{"compound": "Ca3MgSc3Se8", "space_group": "R-3m, #166", "method": "r²SCAN", "E above hull [meV atom⁻¹]": 49, "cohesive energy of the solid [eV per atom]": 4.68, "DOS at EF [per eV per atom]": 0.25, "γ_bare [mJ/(mol K²)]": 9.0, "calculated density [g/cm3]": 4.21}
{"compound": "Nb12CuAl3", "space_group": "Pmmm, #47", "method": "r²SCAN", "E above hull [meV atom⁻¹]": 49, "cohesive energy of the solid [eV per atom]": 5.89, "DOS at EF [per eV per atom]": 1.17, "γ_bare [mJ/(mol K²)]": 44.2, "calculated density [g/cm3]": 7.59}
{"compound": "CrRhIr2", "space_group": "Ama2, #40", "method": "r²SCAN", "E above hull [meV atom⁻¹]": 34, "cohesive energy of the solid [eV per atom]": 5.98, "DOS at EF [per eV per atom]": 0.85, "γ_bare [mJ/(mol K²)]": 8.00, "calculated density [g/cm3]": 16.42, "energy of formation including the spin-orbit interaction [eV per atom]": -0.188}
{"compound": "CaYPd2Si4", "space_group": "Amm2, #38", "method": "r²SCAN", "E above hull [meV atom⁻¹]": 51, "cohesive energy of the solid [eV per atom]": 4.89, "DOS at EF [per eV per atom]": 0.32, "γ_bare [mJ/(mol K²)]": 6.00, "calculated density [g/cm3]": 5.18}
{"compound": "Co2Pd3Pt", "space_group": "C2/m, #12", "method": "r²SCAN", "E above hull [meV atom⁻¹]": 42, "cohesive energy of the solid [eV per atom]": 4.60, "DOS at EF [per eV per atom]": 0.78, "γ_bare [mJ/(mol K²)]": 10.98, "calculated density [g/cm3]": 12.62, "energy of formation including the spin-orbit interaction [eV per atom]": -0.024}
{"compound": "Y3Ag3Zn8", "space_group": "Immm, #71", "method": "r²SCAN", "E above hull [meV atom⁻¹]": 17, "cohesive energy of the solid [eV per atom]": 2.68, "DOS at EF [per eV per atom]": 0.49, "γ_bare [mJ/(mol K²)]": 16.1, "calculated density [g/cm3]": 7.25}
{"compound": "Ca2RhHfO6", "space_group": "P2_1/c, #14", "method": "r²SCAN", "E above hull [meV atom⁻¹]": 38, "cohesive energy of the solid [eV per atom]": 6.05, "DOS at EF [per eV per atom]": 0.17, "γ_bare [mJ/(mol K²)]": 3.9, "calculated density [g/cm3]": 6.34, "energy of formation including the spin-orbit interaction [eV per atom]": -2.750}
{"compound": "HfTi4Se8", "space_group": "R-3m, #166", "method": "r²SCAN", "E above hull [meV atom⁻¹]": 47, "cohesive energy of the solid [eV per atom]": 4.84, "DOS at EF [per eV per atom]": 0.43, "γ_bare [mJ/(mol K²)]": 13.1, "calculated density [g/cm3]": 5.88, "energy of formation including the spin-orbit interaction [eV per atom]": -1.355}
{"compound": "Mn3Co4Si", "space_group": "I4/mmm, #139", "method": "r²SCAN", "E above hull [meV atom⁻¹]": 40, "cohesive energy of the solid [eV per atom]": 4.46, "DOS at EF [per eV per atom]": 0.54, "γ_bare [mJ/(mol K²)]": 10.24, "calculated density [g/cm3]": 7.96}
{"compound": "ScNiBC", "space_group": "P4/nmm, #129", "method": "r²SCAN", "E above hull [meV atom⁻¹]": 0.0, "cohesive energy of the solid [eV per atom]": 6.26, "DOS at EF [per eV per atom]": 0.17, "γ_bare [mJ/(mol K²)]": 1.64, "calculated density [g/cm3]": 4.94}
{"compound": "Ba3Sr6Mg", "space_group": "P2_1/m, #11", "method": "r²SCAN", "E above hull [meV atom⁻¹]": 34, "cohesive energy of the solid [eV per atom]": 1.85, "DOS at EF [per eV per atom]": 0.71, "γ_bare [mJ/(mol K²)]": 16.6, "calculated density [g/cm3]": 2.80}
{"compound": "RuCuAl", "space_group": "Cmmm, #65", "method": "r²SCAN", "E above hull [meV atom⁻¹]": 90, "cohesive energy of the solid [eV per atom]": 4.98, "DOS at EF [per eV per atom]": 0.42, "γ_bare [mJ/(mol K²)]": 3.00, "calculated density [g/cm3]": 8.26}
{"compound": "Fe3PdAs4", "space_group": "Pm, #6", "method": "r²SCAN", "E above hull [meV atom⁻¹]": 59, "cohesive energy of the solid [eV per atom]": 3.82, "DOS at EF [per eV per atom]": 0.30, "γ_bare [mJ/(mol K²)]": 5.76, "calculated density [g/cm3]": 7.94}
{"compound": "La6GeAs2Se3", "space_group": "C2/m", "method": "r2SCAN+rVV10", "E above hull [meV atom⁻¹]": 6, "cohesive energy of the solid [eV per atom]": 5.62, "DOS at EF [per eV per atom]": 0.33, "γ_bare [mJ/(mol K²)]": 9.4, "calculated density [g/cm3]": 6.15}
{"compound": "Zr4InSnN2", "space_group": "P-6m2, #187", "method": "r²SCAN", "E above hull [meV atom⁻¹]": 43, "cohesive energy of the solid [eV per atom]": 5.97, "DOS at EF [per eV per atom]": 0.43, "γ_bare [mJ/(mol K²)]": 8.08, "calculated density [g/cm3]": 7.48, "energy of formation including the spin-orbit interaction [eV per atom]": -1.220}
{"compound": "Y2ScPtGa3Ge2", "space_group": "Amm2, #38", "method": "r²SCAN", "E above hull [meV atom⁻¹]": 14, "cohesive energy of the solid [eV per atom]": 4.68, "DOS at EF [per eV per atom]": 0.46, "γ_bare [mJ/(mol K²)]": 9.81, "calculated density [g/cm3]": 7.46, "energy of formation including the spin-orbit interaction [eV per atom]": -0.879}